Computed values

- LiCa2Ga2N2F in I4/mmm: r2SCAN meta-GGA computed band gap 0.00 eV
- Zr3CoSi3 in C2/m: PBEsol+DMFT computed band gap 0.00 eV